DFT-r2SCAN predicts that LiNbO3-type ZnGeO3 has a frequency of the strongest IR mode of 421 cm^-1, an IR intensity of the most intense mode of 1308 km/mol, a total infrared intensity of 3809 km/mol and a highest polar longitudinal optical phonon frequency of 745 cm^-1.
DFT-r2SCAN predicts that TaLi3O4 in Pmn21, #31 has a frequency of the strongest IR mode of 712 cm^-1, an IR intensity of the most intense mode of 786 km/mol, a total infrared intensity of 4342 km/mol and a highest polar longitudinal optical phonon frequency of 859 cm^-1.